{"compound": "a-Zr–Bi–Ti–Hf–O (20 at.% Zr, 6.5 at.% Bi, 5.5 at.% Ti, 2.4 at.% Hf and 65.6 at.% O)", "method": "r²SCAN+rVV10", "remark": "a learned potential made the glass", "vibrational entropy at 300 K [k_B per atom]": 2.45, "zero-point energy [meV/atom]": 65.6}
{"compound": "WVGe4", "space_group": "P4/mmm", "system": "(110) surface, thickness t = 4.6 Å", "method": "PBEsol+DMFT", "electronic heat capacity coefficient γ [mJ/(mol K²)]": 22.764}
{"compound": "Ba2CuNi3P8", "space_group": "P-4m2", "system": "-2.4% uniaxial strain along [110]", "method": "PBEsol+DMFT", "electronic heat capacity coefficient γ [mJ/(mol K²)]": 15.04}
{"compound": "B2 nickel beryllide (NiBe)", "method": "r2SCAN meta-GGA", "vibrational entropy (50 K) [J/(mol K)]": 1.0, "vibrational entropy (100 K) [J/(mol K)]": 6.4, "vibrational entropy (200 K) [J/(mol K)]": 21.4, "vibrational entropy (298 K) [J/(mol K)]": 35.2, "vibrational entropy (600 K) [J/(mol K)]": 65.4, "vibrational entropy (1000 K) [J/(mol K)]": 89.8}
{"compound": "Pd2Ni3Fe2", "space_group": "C2/m", "method": "r2SCAN meta-GGA", "energy above hull [meV/atom]": 108, "cohesive energy [eV/atom]": 4.53, "states at Fermi level [per eV per atom]": 0.72, "unenhanced Sommerfeld coefficient [mJ/(mol K²)]": 11.83, "density [g/cm³]": 9.60}
{"compound": "In3Sc2DyTe6", "space_group": "C2/m", "method": "r²SCAN+rVV10", "remark": "4f levels left out", "energy above hull [meV/atom]": 25, "states at Fermi level [per eV per atom]": 0.09, "unenhanced Sommerfeld coefficient [mJ/(mol K²)]": 2.5, "density [g/cm³]": 6.08, "formation energy with spin-orbit coupling [eV/atom]": -1.021}
{"compound": "Ni3Sr2", "space_group": "Cmce", "method": "PBEsol+DMFT", "electronic heat capacity coefficient γ [mJ/(mol K²)]": 8.705}
{"compound": "GdNaO2", "space_group": "I41/amd", "method": "r2SCAN meta-GGA", "vibrational entropy (50 K) [J/(mol K)]": 8.0, "vibrational entropy (100 K) [J/(mol K)]": 26.8, "vibrational entropy (200 K) [J/(mol K)]": 66.4, "vibrational entropy (298 K) [J/(mol K)]": 98.0, "vibrational entropy (600 K) [J/(mol K)]": 162.0, "vibrational entropy (1000 K) [J/(mol K)]": 211.6}
{"compound": "Co2Ag2CuNi", "space_group": "C2/m", "method": "PBEsol+DMFT", "electronic heat capacity coefficient γ [mJ/(mol K²)]": 118.32}
{"compound": "IrRhSrP2", "space_group": "I-4m2", "method": "r2SCAN meta-GGA", "energy above hull [meV/atom]": 71, "cohesive energy [eV/atom]": 5.23, "states at Fermi level [per eV per atom]": 0.39, "unenhanced Sommerfeld coefficient [mJ/(mol K²)]": 4.60, "density [g/cm³]": 7.95, "formation energy with spin-orbit coupling [eV/atom]": -0.990}
{"compound": "InAuAg2Sr", "space_group": "Imm2", "method": "r2SCAN meta-GGA", "energy above hull [meV/atom]": 48, "cohesive energy [eV/atom]": 3.07, "states at Fermi level [per eV per atom]": 0.32, "unenhanced Sommerfeld coefficient [mJ/(mol K²)]": 3.80, "density [g/cm³]": 8.55, "formation energy with spin-orbit coupling [eV/atom]": -0.401}
{"compound": "VTaSi6C8", "space_group": "Pm", "system": "uniaxially strained by +3% along [100]", "method": "PBEsol+DMFT", "electronic heat capacity coefficient γ [mJ/(mol K²)]": 23.09}
{"compound": "Hf3Ge", "space_group": "I-4", "method": "PET-MAD, by thermodynamic integration", "melting point by a universal potential [K]": 2201, "heat of fusion by a universal potential [kJ/mol]": 106.8, "change of volume on melting by a universal potential [%]": 3.1}
{"compound": "FeW2B2", "space_group": "P4/mbm", "method": "r2SCAN meta-GGA", "energy above hull [meV/atom]": 0.0, "cohesive energy [eV/atom]": 6.97, "states at Fermi level [per eV per atom]": 0.35, "unenhanced Sommerfeld coefficient [mJ/(mol K²)]": 4.15, "density [g/cm³]": 14.06, "formation energy with spin-orbit coupling [eV/atom]": -0.360}
{"compound": "ordered In0.75Al0.25P", "space_group": "I-42m", "method": "DFT (PBEsol)", "lowest optical phonon at the zone centre (negative if imaginary) [cm⁻¹]": 71.07, "mean linear thermal expansion coefficient at 300 K [10⁻⁶/K]": 3.632, "mean Grüneisen parameter at 300 K": 0.509, "heat capacity at constant pressure at 300 K [J/(mol K)]": 44.34, "entropy at 298.15 K [J/(mol K)]": 59.32}
{"compound": "AgSrTe2Se4", "space_group": "I-42m", "method": "r²SCAN+rVV10", "energy above hull [meV/atom]": 87, "cohesive energy [eV/atom]": 3.18, "states at Fermi level [per eV per atom]": 0.28, "unenhanced Sommerfeld coefficient [mJ/(mol K²)]": 5.36, "density [g/cm³]": 5.95, "formation energy with spin-orbit coupling [eV/atom]": -0.561}
{"compound": "a-Ta–Hf–Al–O (17.3 at.% Ta, 8.5 at.% Hf, 5.7 at.% Al and 68.6 at.% O)", "method": "r²SCAN+rVV10", "remark": "a learned potential made the glass", "vibrational entropy at 300 K [k_B per atom]": 2.33, "zero-point energy [meV/atom]": 73.8}
{"compound": "Cr4InMnS8", "space_group": "F-43m", "method": "r2SCAN meta-GGA", "energy above hull [meV/atom]": 11, "cohesive energy [eV/atom]": 4.10, "states at Fermi level [per eV per atom]": 0.34, "unenhanced Sommerfeld coefficient [mJ/(mol K²)]": 11.2, "density [g/cm³]": 3.96}
{"compound": "CeNa2S3", "space_group": "C2/m", "method": "r2SCAN meta-GGA", "isochoric heat capacity (50 K) [J/(mol K)]": 39.0, "isochoric heat capacity (100 K) [J/(mol K)]": 93.0, "isochoric heat capacity (200 K) [J/(mol K)]": 130.8, "isochoric heat capacity (298 K) [J/(mol K)]": 140.4, "isochoric heat capacity (600 K) [J/(mol K)]": 147.6, "isochoric heat capacity (1000 K) [J/(mol K)]": 148.8}
{"compound": "Sn4CuNi", "space_group": "P4/mmm", "system": "[110], [001] shear strain component = +3.6%", "method": "PBEsol+DMFT", "electronic heat capacity coefficient γ [mJ/(mol K²)]": 4.884}
{"compound": "MoAu5P4", "space_group": "P-1", "method": "PET-MAD, harmonic, at constant volume, on a structure that the potential relaxed and DFT didn't", "harmonic heat capacity at 298 K by a learned potential [J/(mol K)]": 226}
{"compound": "RhFe4Cr", "space_group": "F-43m", "method": "r2SCAN meta-GGA", "energy above hull [meV/atom]": 134, "cohesive energy [eV/atom]": 4.57, "states at Fermi level [per eV per atom]": 0.51, "unenhanced Sommerfeld coefficient [mJ/(mol K²)]": 7.14, "density [g/cm³]": 8.23}
{"compound": "GaZn3Ag", "space_group": "Cmcm", "method": "r2SCAN meta-GGA", "energy above hull [meV/atom]": 54, "cohesive energy [eV/atom]": 2.00, "states at Fermi level [per eV per atom]": 0.20, "unenhanced Sommerfeld coefficient [mJ/(mol K²)]": 2.35, "density [g/cm³]": 7.92}
{"compound": "MnNaCs2F6", "space_group": "I4/mmm", "method": "r²SCAN+U", "vibrational entropy (50 K) [J/(mol K)]": 35, "vibrational entropy (100 K) [J/(mol K)]": 104, "vibrational entropy (200 K) [J/(mol K)]": 224, "vibrational entropy (298 K) [J/(mol K)]": 309, "vibrational entropy (600 K) [J/(mol K)]": 473, "vibrational entropy (1000 K) [J/(mol K)]": 599}
{"compound": "AlSnO4B", "space_group": "Pnma", "method": "r2SCAN meta-GGA", "isochoric heat capacity (50 K) [J/(mol K)]": 14.0, "isochoric heat capacity (100 K) [J/(mol K)]": 38.5, "isochoric heat capacity (200 K) [J/(mol K)]": 82.6, "isochoric heat capacity (298 K) [J/(mol K)]": 111.3, "isochoric heat capacity (600 K) [J/(mol K)]": 149.8, "isochoric heat capacity (1000 K) [J/(mol K)]": 164.5}
{"compound": "IrLaSiH", "space_group": "P4/nmm", "method": "r2SCAN meta-GGA", "energy above hull [meV/atom]": 0.0, "cohesive energy [eV/atom]": 5.51, "states at Fermi level [per eV per atom]": 0.39, "unenhanced Sommerfeld coefficient [mJ/(mol K²)]": 3.72, "density [g/cm³]": 8.85, "formation energy with spin-orbit coupling [eV/atom]": -0.990}
{"compound": "amorphous As27Ge27S26Se20", "method": "r²SCAN+rVV10", "remark": "a learned potential made the glass", "vibrational entropy at 300 K [k_B per atom]": 4.28, "zero-point energy [meV/atom]": 33.3}
{"compound": "PtBiAgTe3", "space_group": "Pnma", "method": "r²SCAN+rVV10", "energy above hull [meV/atom]": 65, "cohesive energy [eV/atom]": 3.46, "states at Fermi level [per eV per atom]": 0.18, "unenhanced Sommerfeld coefficient [mJ/(mol K²)]": 2.52, "density [g/cm³]": 9.10, "formation energy with spin-orbit coupling [eV/atom]": -0.193}
{"compound": "CoMn2V3", "space_group": "P4/mmm", "system": "(110) surface, thickness t = 4.0 Å", "method": "PBEsol+DMFT", "electronic heat capacity coefficient γ [mJ/(mol K²)]": 19.602}
{"compound": "V4GaC2P", "space_group": "P-6m2", "method": "r2SCAN meta-GGA", "energy above hull [meV/atom]": 0.0, "cohesive energy [eV/atom]": 5.70, "states at Fermi level [per eV per atom]": 0.50, "unenhanced Sommerfeld coefficient [mJ/(mol K²)]": 9.44, "density [g/cm³]": 5.97}
{"compound": "In5Pd6Y", "space_group": "Cmmm", "method": "r2SCAN meta-GGA", "energy above hull [meV/atom]": 18, "cohesive energy [eV/atom]": 4.06, "states at Fermi level [per eV per atom]": 0.33, "unenhanced Sommerfeld coefficient [mJ/(mol K²)]": 9.2, "density [g/cm³]": 9.98}
{"compound": "FeMn2V3", "space_group": "P4/mmm", "system": "(110) surface, thickness t = 8.0 Å", "method": "PBEsol+DMFT", "electronic heat capacity coefficient γ [mJ/(mol K²)]": 51.360}